Computed values

formula, symmetry, theory, result
Th2O2NF, R3m, HSE, "unit-cell volume (hexagonal axes, 18 atoms) 268.2 Å³"
SnSi4, C2, GGA-PBEsol, unit-cell volume (20 atoms) 449.2 Å³
BaMgAsH, P4/nmm, DFT-LDA, unit cell volume 172.2 Å³; number of formula units Z 2
Rb3KCa2Pb2, Pm, r²SCAN, conventional cell volume 417.5 Å³; number of formula units Z 1; volume per atom 52.19 Å³
BeAlTiO3(BO3), R3, r²SCAN+U, "cell volume (hexagonal axes, Z = 3) 256.8 Å³"
potassium germanium trichloride, Pna21, r²SCAN+rVV10, unit cell volume 569.4 Å³; number of atoms in the cell 20
zinc-blende ZnO, -, PET-OMAD-S+D3(BJ) (machine-learned potential), unit-cell volume (Z = 4) 92.68 Å³; volume per atom 11.59 Å³
MgZn3Te4, P-43m, PET-OMat-S (machine-learned potential), unit cell volume 246.4 Å³; number of formula units Z 1
MgZr3, I4/mmm, HISS, unit-cell volume 181.7 Å³; number of formula units Z 2
Ti5S8, C2/m, r²SCAN, volume of the unit cell (Z = 2) 471.9 Å³
YZr2Sn, P4/mmm, r²SCAN, volume of the conventional unit cell (4 atoms) 96.28 Å³
Ca3TeO6, R-3, LAK, "unit cell volume (hexagonal axes, Z = 3) 405.0 Å³"
FrLiHgS2, I-4m2, GGA-PBEsol, cell volume V 254.9 Å³; number of formula units Z 2
Y2Pd4AlGa3, Amm2, HSE, volume of the conventional unit cell 368.5 Å³; number of formula units Z 2
hexagonal Pd2Ge, P-62m, r²SCAN, cell volume (Z = 3) 135.6 Å³; volume per atom 15.07 Å³
Sr2YH7, Imm2, r²SCAN+rVV10, cell volume V 258.6 Å³; number of formula units Z 2; volume per atom 12.93 Å³